DFT results

TlAcSe₂ [R-3m] by sX-LDA → calculated smallest direct gap 2.152 eV
TaAl₂C₂ [C2/m], atomic ordering with C2/m symmetry by RPA@r2SCAN → energy of formation -0.03 eV/atom
GaRuSc₄ [P4/mmm] by r2SCAN → resistivity times mean free path along worst axis 117 ×10⁻¹⁶ Ω m²
InTmBa₂Se₅ [Cmc2₁] by r2SCAN+rVV10 (remark: 4f levels left out) → spontaneous polarisation 28.0 μC/cm², switching barrier upper bound 154 meV/atom, polar well depth upper bound 154 meV/atom, ideal switching field upper bound 72.2 MV/cm, non-polar reference's energy above the crystal 154 meV/atom